CrWO4 (P-1, triclinic); optPBE-vdW (remark: other calculations of this phase find no net moment); net moment 3.0 μB/formula unit
HfTeO5 (Cc, monoclinic); r2SCAN+rVV10; net moment 0.00 μB/formula unit
ErCuGe (P63/mmc, hexagonal); DFT (PBEsol) (remark: another spin order may be lower); net moment 2.68 μB/formula unit
lanthanum oxyiodide (LaOI) (P4/nmm, tetragonal); HSE06+D3; net moment 0.00 μB/formula unit
NaSr3AlAs2Se2 (P2/m, monoclinic); r2SCAN+rVV10; net moment 0.00 μB/formula unit
NaAg2NiF6 (P1, triclinic); PBE+U (remark: another spin order may be lower); net moment 3.0 μB/formula unit
SmHI2 (P63/mmc, hexagonal); rev-vdW-DF2 (remark: 4f moments left out); net moment 0.00 μB/formula unit
rock-salt chromium nitride; DFT (r2SCAN) (remark: not the ground state); net moment 2.94 μB/formula unit
kyawthuite (bismuth antimonate); DFT (r2SCAN); net moment 0.00 μB/formula unit
Li2Mn5O10 (P-1, triclinic); r2SCAN+U; net moment 0.00 μB/formula unit
lithium indium oxide (LiInO2) (I41/amd, tetragonal); DFT (PBEsol); net moment 0.00 μB/formula unit
NiPt3Al6 (P-3m1, trigonal); DFT (r2SCAN); net moment 0.00 μB/formula unit
LiHSe (Ama2); r2SCAN+rVV10; net moment 0.00 μB/formula unit
La3Fe5SnO14 (P321); DFT (r2SCAN) (remark: another spin order may be lower); net moment 4.99 μB/formula unit
HoTiTaO6 (Pna21, orthorhombic); DFT (r2SCAN) (remark: 4f moments left out); net moment 0.00 μB/formula unit
dysprosium niobate (DyNbO4) (I41/amd, tetragonal); DFT (r2SCAN) (remark: other calculations of this phase find no net moment); net moment 5.00 μB/formula unit